Cu2GeSe3 (copper germanium selenide) (Cc) / DFT (r2SCAN) / bulk over shear modulus 2.28 / longitudinal sound speed 4.37 km/s / transverse sound speed 2.30 km/s / mean sound speed 2.57 km/s / Debye temperature 275 K / minimum lattice thermal conductivity 0.64 W/(m K) [experiment: Cu2GeSe3 (Imm2): transverse speed of sound = 2.41 km/s (298 K, ultrasonic), Debye temperature = 168 K; Cu2GeSe3 (high-temperature cubic, F-43m): longitudinal speed of sound = 4.02 km/s (polycrystal, ultrasonic)]
Gd1 In1 Pt2 (P6_3/mmc) / DFT (r2SCAN) / states at the Fermi level per eV per atom of its element (Gd 5d) 0.53 / states at the Fermi level per eV per atom of its element (Gd 4f) 0.025 / states at the Fermi level per eV per atom of its element (Pt 5d) 0.20 / states at the Fermi level per eV per atom of its element (In 5s) 0.053 / states at the Fermi level per eV per atom of its element (In 5p) 0.62
BiPtSe (P3m1) / DFT (r2SCAN) / interband ε2 (0.5 eV) 32 / interband ε2 (0.75 eV) 28 / interband ε2 (1 eV) 22 / interband ε2 (1.25 eV) 20 / interband ε2 (1.5 eV) 25 / interband ε2 (2 eV) 18
P2 Pd4 Sr1 (P4_2/mnm) / DFT (r2SCAN) / field gradient Vzz (Sr) -3.58 ×10²¹ V/m² / field gradient's asymmetry (Sr) 0.67 / quadrupole coupling size (Sr) 26.4 MHz / highest NQR line (Sr) 4.24 MHz / field gradient Vzz (P) -4.33 ×10²¹ V/m² / field gradient's asymmetry (P) 0.60
49.1ZnO·28.2SnO2·12.9Al2O3·9.8In2O3 glass / r2SCAN+rVV10 (remark: a learned potential made the glass; this method failed its lab check; its conductivities tend to be low) / Allen-Feldman thermal conductivity (600 K) 0.918 W/(m K)
Au2 Rh1 Y1 (I4/mmm), Y_Au[0], 36-atom simulation cell, with respect to the elemental phases / DFT (PBEsol) / defect formation energy -0.07 eV
Ga1 N1 O1 Zn1 (Pmc2_1), at a temperature of 600 K / DFT (r2SCAN) / frequency below which heat is carried (50%) 65 cm-1 / frequency below which heat is carried (90%) 179 cm-1
Ag1 Ba1 F1 Se1 (P4/nmm), Se_F / r2SCAN with HSE06 band edges (remark: further charges may be stable) / unpaired electrons (charge 0) 1 / unpaired electrons (charge -1) 0.00
Zr5Ni4Al (P4/m) / DFT (r2SCAN) / superconducting gap 0.12 meV / London penetration depth 89 nm / coherence length 330 nm / Sommerfeld coefficient with phonon enhancement 22 mJ/(K² mol of formula units) / states of both spins at Fermi level 0.62 per eV per atom / plasma energy 2.7 eV
CaMnCoC2 (I-4m2) / DFT (r2SCAN) / elastic constant (C11) 284 GPa / elastic constant (C12) 42.1 GPa / elastic constant (C13) 70.3 GPa / elastic constant (C33) 164 GPa / elastic constant (C44) 28.5 GPa / elastic constant (C66) 147 GPa
Co1 Mo1 Te4 (P3m1) / r2SCAN+rVV10 / energy of formation -0.21 eV per atom
scheelite-type calcium molybdate, Nb_Mo / hybrid DFT (HSE06) (remark: further charges may be stable) / transition level above valence band (+1/-1) 1.46 eV / transition level below conduction band (+1/-1) 3.61 eV
MnSn2 (manganese distannide) (I4/mcm) / r2SCAN+rVV10, corrected for spin-orbit coupling / energy of formation -0.03 eV per atom [experiment: formation enthalpy = -27.4 kJ/mol (tetragonal, 298 K)]
Ca2 Ga1 Ge1 P1 (P2_1/m) / hybrid DFT (HSE06) / theoretical band gap 0.33 eV
Be1 S4 Zn3 (R3m) / B3LYP, of the electrons alone, at long wavelengths / birefringence 0.013 / refractive index 2.253
ScTiSbO6 (P21212) / r2SCAN+rVV10 / density 5.10 g/cm³ / energy above competing phases 0 meV/atom / cohesive energy 6.10 eV/atom